DFT results

DFT (r2SCAN) predicts that Sc2NiAs2 (P63mc) has a mean net atomic charge of Sc from Bader analysis of 1.62 e, a mean net atomic charge of Ni from Bader analysis of -0.41 e and a mean net atomic charge of As from Bader analysis of -1.41 e.
r²SCAN+rVV10 gives BaSr2As2 (P-3m1) a mean net atomic charge of Ba from Bader analysis of 1.34 e, a mean net atomic charge of Sr from Bader analysis of 1.37 e and a mean net atomic charge of As from Bader analysis of -2.04 e.
DFT (r2SCAN) gives Ca2NiRhSn4 (Amm2) a mean net atomic charge of Ca from Bader analysis of 1.36 e, a mean net atomic charge of Ni from Bader analysis of -0.68 e, a mean net atomic charge of Rh from Bader analysis of -1.16 e and a mean net atomic charge of Sn from Bader analysis of -0.22 e.
DFT (r2SCAN) predicts that LiAg2VS4 (I-42m) has a mean net atomic charge of Li from Bader analysis of 0.90 e, a mean net atomic charge of Ag from Bader analysis of 0.48 e, a mean net atomic charge of V from Bader analysis of 1.63 e and a mean net atomic charge of S from Bader analysis of -0.87 e.
DFT (r2SCAN) gives Y8GaAs3Se4 (R-3m) a mean net atomic charge of Y from Bader analysis of 1.76 e, a mean net atomic charge of Ga from Bader analysis of -2.15 e, a mean net atomic charge of As from Bader analysis of -1.94 e and a mean net atomic charge of Se from Bader analysis of -1.52 e.
DFT (r2SCAN) gives ZnCrO4 (Cmcm) a mean net atomic charge of Zn from Bader analysis of 1.47 e, a mean net atomic charge of Cr from Bader analysis of 2.20 e and a mean net atomic charge of O from Bader analysis of -0.92 e.
r²SCAN+rVV10 gives NaTl2SbS4 (Pmn2_1) a mean net atomic charge of Na from Bader analysis of 0.87 e, a mean net atomic charge of Tl from Bader analysis of 0.60 e, a mean net atomic charge of Sb from Bader analysis of 1.66 e and a mean net atomic charge of S from Bader analysis of -0.93 e.
r²SCAN+rVV10 predicts that CaIn4Bi2 (P2_1/c) has a mean net atomic charge of Ca from Bader analysis of 1.36 e, a mean net atomic charge of In from Bader analysis of -0.06 e and a mean net atomic charge of Bi from Bader analysis of -0.57 e.
DFT (r2SCAN) gives Ti2RhAu6 (C2/m) a mean net atomic charge of Ti from Bader analysis of 1.59 e, a mean net atomic charge of Rh from Bader analysis of -0.43 e and a mean net atomic charge of Au from Bader analysis of -0.46 e.
DFT (r2SCAN) gives Pd12ZnAl3 (P4/mmm) a mean net atomic charge of Pd from Bader analysis of -0.49 e, a mean net atomic charge of Zn from Bader analysis of 0.56 e and a mean net atomic charge of Al from Bader analysis of 1.77 e.
DFT (r2SCAN) gives Sc6Ni2Ga (Immm) a mean net atomic charge of Sc from Bader analysis of 1.13 e, a mean net atomic charge of Ni from Bader analysis of -2.17 e and a mean net atomic charge of Ga from Bader analysis of -2.42 e.
r²SCAN+rVV10 predicts that Na4SiSe4 (Pnma) has a mean net atomic charge of Na from Bader analysis of 0.86 e, a mean net atomic charge of Si from Bader analysis of 2.21 e and a mean net atomic charge of Se from Bader analysis of -1.41 e.
r²SCAN+rVV10 predicts that MnUSe4 (P2/m) has a mean net atomic charge of Mn from Bader analysis of 1.16 e, a mean net atomic charge of U from Bader analysis of 1.96 e and a mean net atomic charge of Se from Bader analysis of -0.78 e.
DFT (r2SCAN) gives PtCu5Al2 (Pbam) a mean net atomic charge of Pt from Bader analysis of -1.92 e, a mean net atomic charge of Cu from Bader analysis of -0.32 e and a mean net atomic charge of Al from Bader analysis of 1.77 e.
DFT (r2SCAN) predicts that Na3CeV2Se6 (C2/m) has a mean net atomic charge of Na from Bader analysis of 0.85 e, a mean net atomic charge of Ce from Bader analysis of 1.82 e, a mean net atomic charge of V from Bader analysis of 1.38 e and a mean net atomic charge of Se from Bader analysis of -1.19 e.
DFT (r2SCAN) predicts that Cu6CoSnS8 (F-43m) has a mean net atomic charge of Cu from Bader analysis of 0.62 e, a mean net atomic charge of Co from Bader analysis of 0.90 e, a mean net atomic charge of Sn from Bader analysis of 1.56 e and a mean net atomic charge of S from Bader analysis of -0.77 e.
r²SCAN+U+rVV10 predicts that Pb2CrCl6 (P2_1/c) has a mean net atomic charge of Pb from Bader analysis of 1.36 e, a mean net atomic charge of Cr from Bader analysis of 1.39 e and a mean net atomic charge of Cl from Bader analysis of -0.69 e.
r²SCAN+rVV10 predicts that C15H15NO5 (P-1) has a mean net atomic charge of C from Bader analysis of 0.41 e, a mean net atomic charge of H from Bader analysis of 0.08 e, a mean net atomic charge of O from Bader analysis of -1.20 e and a mean net atomic charge of N from Bader analysis of -1.27 e.
DFT (r2SCAN) predicts that Ti2CrGa (P4/mmm) has a mean net atomic charge of Ti from Bader analysis of 1.04 e, a mean net atomic charge of Cr from Bader analysis of -0.91 e and a mean net atomic charge of Ga from Bader analysis of -1.16 e.
DFT (r2SCAN) predicts that YMgZn2Ga2 (P-3m1) has a mean net atomic charge of Y from Bader analysis of 1.59 e, a mean net atomic charge of Mg from Bader analysis of 1.58 e, a mean net atomic charge of Zn from Bader analysis of -0.63 e and a mean net atomic charge of Ga from Bader analysis of -0.95 e.
DFT (r2SCAN) gives Rb2Zr(AsO4)2 (P-3) a mean net atomic charge of Rb from Bader analysis of 0.89 e, a mean net atomic charge of Zr from Bader analysis of 2.79 e, a mean net atomic charge of As from Bader analysis of 2.84 e and a mean net atomic charge of O from Bader analysis of -1.28 e.
DFT (r2SCAN) gives TmCoGa5 (P4/mmm) a mean net atomic charge of Tm from Bader analysis of 1.41 e, a mean net atomic charge of Co from Bader analysis of -0.57 e and a mean net atomic charge of Ga from Bader analysis of -0.17 e.
DFT (r2SCAN) predicts that Hf2PtCu (P2_1/m) has a mean net atomic charge of Hf from Bader analysis of 1.67 e, a mean net atomic charge of Pt from Bader analysis of -2.28 e and a mean net atomic charge of Cu from Bader analysis of -1.05 e.
DFT (r2SCAN) gives LuCoIr2B2 (Cmmm) a mean net atomic charge of Lu from Bader analysis of 1.73 e, a mean net atomic charge of Co from Bader analysis of -0.04 e, a mean net atomic charge of Ir from Bader analysis of -0.75 e and a mean net atomic charge of B from Bader analysis of -0.09 e.
r²SCAN+rVV10 gives CsAgZrS3 (P2_1/m) a mean net atomic charge of Cs from Bader analysis of 0.82 e, a mean net atomic charge of Ag from Bader analysis of 0.28 e, a mean net atomic charge of Zr from Bader analysis of 2.18 e and a mean net atomic charge of S from Bader analysis of -1.09 e.
r²SCAN+rVV10 predicts that TlLaTiO4 (P4/nmm) has a mean net atomic charge of Tl from Bader analysis of 0.74 e, a mean net atomic charge of La from Bader analysis of 2.12 e, a mean net atomic charge of Ti from Bader analysis of 2.28 e and a mean net atomic charge of O from Bader analysis of -1.28 e.
DFT (r2SCAN) predicts that SrRh2Sb2 (I4/mmm) has a mean net atomic charge of Sr from Bader analysis of 1.43 e, a mean net atomic charge of Rh from Bader analysis of -0.62 e and a mean net atomic charge of Sb from Bader analysis of -0.10 e.
DFT (r2SCAN) gives Sr2Sc2Sn2O (I4/mmm) a mean net atomic charge of Sr from Bader analysis of 1.35 e, a mean net atomic charge of Sc from Bader analysis of 1.58 e, a mean net atomic charge of Sn from Bader analysis of -2.17 e and a mean net atomic charge of O from Bader analysis of -1.52 e.
DFT (r2SCAN) predicts that MgZrCoRh (P4mm) has a mean net atomic charge of Mg from Bader analysis of 1.56 e, a mean net atomic charge of Zr from Bader analysis of 1.48 e, a mean net atomic charge of Co from Bader analysis of -1.36 e and a mean net atomic charge of Rh from Bader analysis of -1.69 e.
r²SCAN+U predicts that Cs3Pu2Br9 (P-3m1) has a mean net atomic charge of Cs from Bader analysis of 0.88 e, a mean net atomic charge of Pu from Bader analysis of 1.91 e and a mean net atomic charge of Br from Bader analysis of -0.72 e.
r²SCAN+rVV10 gives Fr2ReI6 (Fm-3m) a mean net atomic charge of Fr from Bader analysis of 0.83 e, a mean net atomic charge of Re from Bader analysis of 1.03 e and a mean net atomic charge of I from Bader analysis of -0.45 e.
DFT (r2SCAN) gives PtCu2Al6 (Immm) a mean net atomic charge of Pt from Bader analysis of -4.15 e, a mean net atomic charge of Cu from Bader analysis of -2.95 e and a mean net atomic charge of Al from Bader analysis of 1.67 e.